Calculated properties

According to r²SCAN, Ca3PdP2 [Pnma] has a unit cell volume (Z = 4) of 542.6 Å³.
At the GGA-PBEsol level, hexagonal Pd2Ge [P-62m] shows a unit cell volume of 132.3 Å³, a number of atoms in the cell of 9 and a volume per atom of 14.70 Å³.